First-principles data

monoclinic SrBiCuOSe2 (P21/m), mobile electrons / HSE06 with spin–orbit coupling / S (600 K, doping 1e+18 cm⁻³) -606 μV/K / S (600 K, doping 1e+19 cm⁻³) -408 μV/K / S (600 K, doping 1e+20 cm⁻³) -210 μV/K / S (600 K, doping 1e+21 cm⁻³) -28 μV/K